DFT results

DFT (r2SCAN) predicts that MgHf2Ta2C2 (P3m1) has a calculated VBM–CBM gap of 0.00 eV.
DFT (r2SCAN) gives K5Co8S10 (P1) a net magnetic moment μ of 0.22 μB per atom.
DFT (r2SCAN) gives ScRuSn (I4/mmm) a volume per atom of 20.4 Å³/atom.
DFT (r2SCAN) predicts that La2AgSi2 (C2/m) has a logarithmic derivative of the magnetic moment with respect to volume of 0.72 and a bulk modulus B of 69.1 GPa.
OFR2 predicts that Pt2AuSn6 (P-31m) has an electronic DOS in a window of about ±0.2 eV centered on the Fermi energy of 0.426 states/eV per atom.
DFT (r2SCAN) gives the Mössbauer signal from 119Sn nuclei in Hf5Sn3Ge (P6_3/mcm) a Sn isomer shift relative to CaSnO3 or SnO2 of 1.62 mm/s, a quadrupolar splitting for Sn of 0.77 mm/s, an EFG Vzz (Sn) of -8.31 ×10²¹ V/m² and a quadrupole asymmetry parameter for tin of 0.89.
DFT (r2SCAN) gives a-Si–Ca–O–N (37.5 at.% Si, 3.3 at.% Ca, 21.3 at.% O and 37.9 at.% N) (remark: a learned potential made the glass) a static relative permittivity of 7.322.
SG4 predicts that GaAl4N2P3 (I-4m2) has a lowest zone-center optical phonon frequency (negative if imaginary) of 82.31 cm-1.
DFT (r2SCAN) gives ScWB3 (Cmcm) (remark: metallic, and in good metals electrons carry most of the heat) a Pugh's ratio B/G of 1.12, a longitudinal wave velocity of 8.12 km/s, a S-wave velocity VS of 5.18 km/s, a Debye sound velocity vD of 5.69 km/s, a Debye characteristic temperature of 789 K and a lower limit of lattice thermal conductivity of 2.2 W/(m·K).
r2SCAN+rVV10 predicts that C4H7O2N (P2_1) has a dNN(H–N) of 1.04 Å, a dNN(C–H) of 1.09 Å and a dNN(C–O) of 1.26 Å.
DFT (r2SCAN) gives ordered NbW1.5Mo0.5 (Imma) a number of electrons in occupied 4d states per Nb atom of 4.3, an occupied Nb 4d band centre relative to EF of -2.34 eV, a number of electrons in occupied 5d states per W atom of 4.9, an occupied W 5d band centre relative to EF of -2.34 eV, a number of electrons in occupied 4d states per Mo atom of 5.2 and an occupied Mo 4d band centre relative to EF of -2.65 eV.
DFT (r2SCAN) predicts that Mg3Ni4In (P4/mmm) has a local magnetic moment on Ni of 0.33 Bohr magnetons.
DFT (r2SCAN) gives Fe3Si (Fm-3m) an average on-site force constant of Fe of 187 N/m and an average on-site force constant of Si of 126 N/m.
r2SCAN+rVV10 gives C32H28N10O4S2 (P-1) a volume per atom of 9.8 Å³/atom.
r2SCAN+rVV10 predicts that NaTl3Ce2Se6 (C2/m) has an effective hole mass along a direction tilted 8° from the normal to the a–b plane of 0.50 mₑ, a mh* (∥ b) of 1.2 mₑ and a hole mass 8° off the a-axis of 1.3 mₑ.
r2SCAN+rVV10 predicts that C10H8Br2Cl2CuN2 (P2_1/c) has a number of electrons in occupied 2p states per N atom of 3.5, a centre of gravity of the occupied N 2p states with respect to the top of the valence band of -5.32 eV, a number of electrons in occupied 1s states per H atom of 0.7, a centre of gravity of the occupied H 1s states with respect to the top of the valence band of -6.46 eV, a number of electrons in occupied 3d states per Cu atom of 9.3 and a centre of gravity of the occupied Cu 3d states with respect to the top of the valence band of -2.12 eV.
DFT (PBEsol) gives ZrCu4ZnAl2 (P4/mmm) a bulk modulus B0 of 133 GPa.
DFT (PBEsol) predicts that AgZn2AlSe2S2 (Fmm2) has an effective mass of electrons of 0.15 mₑ.
hybrid DFT (HSE06) predicts that Li8SiO6 (P6_3cm) has a calculated VBM–CBM gap of 6.50 eV.
DFT (r2SCAN) gives YSc4Al2 (R-3m) an interband imaginary permittivity ε″ at 3 eV of 12 and an interband imaginary permittivity ε″ at 5 eV of 6.0.
hybrid DFT (HSE06) gives K2P2S6 (Immm) a calculated Eg^dir of 2.73 eV.
r2SCAN+rVV10 predicts that a nanosheet of Sn2O3 (R-3) (1 monolayer) has a surface ionization potential of 5.90 eV.
DFT (r2SCAN) predicts that Y10Sn3Sb3 (P-62m) has a Fermi-level density of states of 0.64 per eV per atom.
r2SCAN+rVV10 predicts that NaAcTe2 (R-3m) has a formation energy relative to the convex hull of 0.0 meV atom⁻¹, an atomization energy per atom of 4.15 eV per atom, a mass per unit volume of 5.78 g/cm^3 and a formation energy per atom including spin-orbit coupling of -1.644 eV per atom.